Simulation summary

## PtV$_2$Ti (P4$_2$/mmc, No. 131)
r2SCAN results
ΔH$_f$: -0.56 eV per atom